Simulation summary

r2SCAN+U predicts that LiMnCrO4 (Imma) has a modulus of elasticity in shear of 78 GPa and a modulus of elasticity of 197 GPa.
r²SCAN predicts that strontium rhodium beryllium phosphide (SrRh2Be4P2) (P4/mmm, #123) has a density of 5.08 g cm⁻³, an energy relative to the most stable decomposition products of 109 meV per atom, a cohesive energy of 4.51 eV per atom and an electronic DOS g(E_F) of 0.14 per eV per atom.